Formula & Space group & Theory & Spectral width of the transparent region above the lowest plasmon frequency [eV] & Width of the photon-energy range with indefinite permittivity [eV] & CIELAB chroma & L* & CIELAB a* & Color coordinate b* \\
\hline
SrCaNi2H6 & Fm-3m & DFT-r2SCAN & 0.09 & 0.00 & 20 & 42 & 1 & -20 \\
BaAg6Al4Ge2O12 & C2/m & DFT-r2SCAN & 1.61 & 1.80 & 54 & 54 & 46 & 28 \\